Q: What does r²SCAN+rVV10 give for triclinic C13H14F2N6O2 (P-1)?
A: The calculated band gap Eg is 4.45 eV.

Q: What does r²SCAN+rVV10 give for cubic Cd3BeTe4 (P-43m) (at 300 kelvin)?
A: The ω at 50% κph accumulation is 31 cm⁻¹ and the ω at 90% κph accumulation is 63 cm⁻¹.